First-principles data

- ScRhTe [F-43m]: HSE06, with r²SCAN's spin-orbit correction theoretical band gap in the photodiode 1.00 eV
- Bi2SnS4 [R-3m], wavelength: 940, thickness: 800, diameter: 10, bias: 2.8, gap: HSE06, bands: hse06: HSE06, with r²SCAN's spin-orbit correction theoretical band gap in the photodiode 0.68 eV
- Al2MoO6 [P4_2/mnm], wavelength: 193, thickness: 2000, diameter: 80, bias: 5, gap: HSE06, bands: hse06: HSE06, with r²SCAN's spin-orbit correction theoretical band gap in the photodiode 2.21 eV